DFT results

BaCd3Ga [I4mm]
functional: r²SCAN+rVV10
contribution of {001} to the surface area of the equilibrium crystal shape (ECS): 2.4 %